First-principles data

Task: estimate the DFT-r2SCAN result for Al2SbY5 (space group I4/mcm).
Answer: electron occupation of the 4d subshell per yttrium atom 2.0, DOS-weighted average of E − EF over occupied Y 4d states -1.56 eV, electron occupation of the 3p subshell per aluminum atom 2.5, DOS-weighted average of E − EF over occupied Al 3p states -1.65 eV, electron occupation of the 5s subshell per antimony atom 1.5 and DOS-weighted average of E − EF over occupied Sb 5s states -9.88 eV